With r2SCAN+rVV10, we obtain for STe₄Zn₅ [Imm2] a magnetic moment per formula unit of 0.00 μB.
With DFT-r2SCAN, we obtain for H₂La₂Tl [I4/mmm] a magnetic moment per formula unit of 0.00 μB.
With HSE12s, we obtain for Co₂O₇V₂ [C2/c] (remark: other calculations of this phase find no net moment) a magnetic moment per formula unit of 6.00 μB.
With vdW-DF3-opt2, we obtain for Sb₃Te₂ [P3̄m1] a magnetic moment per formula unit of 0.00 μB.
With DFT (LDA), we obtain for CrPbRh₂ [I4/mmm] a magnetic moment per formula unit of 0.00 μB.
With DFT-r2SCAN, we obtain for Pd4Co3NiGe4 [I-42m] (remark: another spin order may be lower) a magnetic moment per formula unit of 1.95 μB.
Calculations on Co₆MoNb [P6̄m2] with DFT-PBEsol yield a magnetic moment per formula unit of 1.10 μB.
With DFT-r2SCAN, we obtain for Ta3GeC [Cmcm] a magnetic moment per formula unit of 0.00 μB.